1. c-diindium trioxide, point defect Sn_{In}, Wyckoff site 8a, x = 0, y = 0, z = 0: r2SCAN with HSE06 band edges (remark: further charges may be stable; Its formation energy is below zero at every Fermi level, so either the crystal takes up this defect in bulk, or a competing phase that would limit it isn't listed) transition level below conduction band (+1/0) 0.03 eV
2. orthorhombic magnesium germanium nitride (Pna2₁), point defect Ge_{N}, Wyckoff site 4a, x = 0.1, y = 0.14, z = 0.41: DD-RSH-CAM (remark: further charges may be stable) transition level below conduction band (0/-1) 1.56 eV
3. carborundum (P3m1), point defect Liᵢ: r2SCAN with HSE06 band edges transition level below conduction band (+1/0) 0.05 eV
4. MgSiAsP (Cc), point defect Al_{Mg}: r2SCAN with HSE06 band edges transition level below conduction band (+1/0) 0.04 eV
5. Sr₃(BO₃)P (P6₃/mmc), point defect V_{B}: HSE06 (remark: further charges may be stable) transition level below conduction band (+1/-1) 2.39 eV, transition level below conduction band (-1/-2) 1.78 eV, transition level above valence band (-2/-3) 1.48 eV, transition level below conduction band (-2/-3) 1.43 eV
6. ordered BaZr₀.₅Ti₀.₅O₃ (Fm-3m), point defect Ti_{Zr}: r2SCAN with HSE06 band edges (remark: further charges may be stable) transition level below conduction band (+2/0) 3.08 eV, transition level above valence band (0/-1) 3.58 eV
7. Hf3N4 (C2/m), S on N's site, site 4i at 0.15 0 0.34: r2SCAN with HSE06 band edges (remark: further charges may be stable) transition level below conduction band (+1/0) 0.00 eV
8. B-Nb2O5 (C2/c), Ti on Nb's site: DD-RSH-CAM transition level below conduction band (+3/+2) 3.30 eV, transition level above valence band (+2/-1) 1.89 eV, transition level below conduction band (+2/-1) 3.01 eV
9. ordered Mg₀.₅Cd₀.₅Te₀.₇₅Se₀.₂₅ (C2), point defect V_{Mg}: DD-RSH-CAM (remark: further charges may be stable) transition level below conduction band (+3/+2) 2.70 eV, transition level above valence band (+2/0) 0.76 eV, transition level below conduction band (+2/0) 2.11 eV, transition level above valence band (0/-1) 1.24 eV, transition level below conduction band (0/-1) 1.64 eV
10. La₄Bi₂O₉ (P1), point defect N_{O}, Wyckoff site 1a, x = 0.82, y = 0.83, z = 0.17: r2SCAN with HSE06 band edges transition level below conduction band (+3/+2) 3.55 eV
11. SnGe7Te8 (R3m), Sb on Sn's site: r2SCAN+rVV10 with HSE06 band edges (remark: further charges may be stable) transition level below conduction band (+1/0) 0.08 eV